Computed values

At the strained cells' stresses (r2SCAN) level, LaGaSe2 (No. 166) (temperature: 600, bands: hse06, carriers: holes, doping: 19) shows a longitudinal elastic constant supplied to AMSET of 64 GPa. According to strained cells' stresses (r2SCAN), ordered MgSe0.5S0.5 (No. 33) (temperature: 600, bands: hse06, carriers: electrons, doping: 19) has a longitudinal elastic constant supplied to AMSET of 80 GPa. According to r²SCAN, Bi6TeO12 (R-3) (temperature: 900, carriers: electrons, doping: 19) has a longitudinal elastic constant supplied to AMSET of 105 GPa.